First-principles data

## SrZn₂TeO₆ (R-3, rhombohedral)
DFT (r2SCAN) results
mean atomic volume: 14 Å³/atom

## CaMn₂F₆ (P-3m1, trigonal), start: HSE06
spin-polarised G0W0@HSE06 results
energy of the lowest unoccupied d state relative to the CBM (G0W0 on HSE06): 2.39 eV

## Cs₂PtSe₂ (Immm, orthorhombic)
r2SCAN+rVV10 results
magnetization M: 0.0 μ_B/atom

## VNbCSn (P-6m2, hexagonal)
PET-MAD-S 1.6 (machine-learned potential) results
formation enthalpy: -0.5 eV per atom